ordered CdS0.5Te0.5 (#115) by DFT-PBEsol => average electron effective mass 0.06 m0
rock-salt KCl (#225), at a pressure of 4 GPa by r2SCAN+D3(BJ) => average electron effective mass 0.43 m0 [expt.: KCl (Fm-3m) at ambient pressure: electron mass = 0.9 m_e (polaron mass, approximate, cyclotron resonance)]
RbO (#194) by DFT-PBE => average electron effective mass 1.17 m0
Y3LiNa2S6 (#12) by DFT (LDA) (remark: doubtful) => average electron effective mass 0.47 m0
Cs2GeH6 (Fm-3m) by SCAN => average electron effective mass 0.42 m0
ZrTe2I2 (C2/m) by r2SCAN+rVV10 => average electron effective mass 0.47 m0
FeP4 (#15) by DFT-PBE => average electron effective mass 0.90 m0
Cd3S2Se (I-4m2) by PBEsol+D3 => average electron effective mass 0.10 m0